{"formula": "HfVMn₄", "sg": "R3m, no. 160", "xc": "DFT-r2SCAN", "d ln M/d ln V": 1.57, "bulk modulus under hydrostatic loading [GPa]": 72.1}